We ran r2SCAN on Ti3Fe4Os2Si3 (I4/mmm) and found that its density is 9.53 g/cm³, its energy above competing phases is 40 meV/atom and its cohesive energy is 5.80 eV/atom. We ran r2SCAN on NaLiMnS2 (P3m1) and found that its density is 2.62 g/cm³, its energy above competing phases is -17 meV/atom and its cohesive energy is 3.69 eV/atom. When monoclinic BrY (P21/m) is calculated with r2SCAN+rVV10, the density is 4.85 g/cm³, the energy above competing phases is 32 meV/atom, the cohesive energy is 4.35 eV/atom and the states at Fermi level is 0.37 per eV per atom. When tetragonal AgLaOS (P4/nmm) is calculated with r2SCAN+rVV10, the density is 6.62 g/cm³, the energy above competing phases is -28 meV/atom and the cohesive energy is 5.59 eV/atom. In the lab, it shows a density of 6.3 g/cm³ (directly measured, not from X-ray cell, measured density). We ran r2SCAN on hexagonal LiLu2Pt3 (P63/mmc) and found that its density is 15.10 g/cm³, its cohesive energy is 5.66 eV/atom and its states at Fermi level is 0.28 per eV per atom. We ran PBEsol on trigonal MoP3TaV (P3m1) and found that its density is 8.208 g/cm³, its mean distance to the nearest neighbour is 2.418 Å, its lattice constant a is 3.201 Å, its lattice constant c is 9.595 Å and its mean distance from the V site to its 6 nearest neighbours is 2.378 Å. We ran LAK on hexagonal BeNaP (P63/mmc) and found that its density is 2.06 g/cm³ and its energy above competing phases is -115 meV/atom. When tetragonal Ba2H4Rh (I4/mmm) is calculated with LDA, the density is 5.46 g/cm³ and the states at Fermi level is 0.30 per eV per atom. When cubic CeCs2I6In (Fm-3m) is calculated with r2SCAN+U, the density is 3.98 g/cm³ and the energy above competing phases is 41 meV/atom. When hollandite KMo4O8 (I4/m) is calculated with r2SCAN, the density is 6.26 g/cm³, the energy above competing phases is 67 meV/atom, the cohesive energy is 5.58 eV/atom and the states at Fermi level is 0.38 per eV per atom. We ran r2SCAN on BaPt3B2 (P6/mmm) and found that its density is 13.61 g/cm³, its cohesive energy is 5.67 eV/atom and its states at Fermi level is 0.347 per eV per atom. When stannite-type CdCu2SnTe4 is calculated with r2SCAN, the density is 5.96 g/cm³ and the cohesive energy is 2.92 eV/atom. Measurements on it find a density of 6.1318 g/cm³ (tetragonal, calculated from lattice parameters, X-ray diffraction).